Computed values

crystal & symmetry & system & theory & remark & result \\
\hline
Sr2TaN3 & C2/c & N vacancy, site 8f at 0.17 0.34 0.37 & r2SCAN with HSE06 band edges & further charges may be stable & emission bandwidth at room temperature for electron capture by a center of charge +2 0.42 eV \\
tetragonal As1 K2 Mg2 P1 & P4mm, No. 99 & cobalt incorporated on the magnesium sublattice (Co$_\text{Mg}$) & r2SCAN+rVV10 with HSE06 band edges & - & spectral width of the emission at room temperature (h⁺ capture, initial q = -1) 0.32 eV \\
orthorhombic Cd1 Cs1 Ho1 Te3 & Cmcm, No. 63 & magnesium incorporated on the holmium sublattice (Mg$_\text{Ho}$) & r2SCAN+rVV10 with HSE06 band edges & further charges may be stable & emission bandwidth at room temperature for electron capture by a center of charge 0 0.48 eV \\
La2MgGeO6 & R-3 & La vacancy & r2SCAN with HSE06 band edges & - & emission bandwidth at room temperature for electron capture by a center of charge -2 0.68 eV \\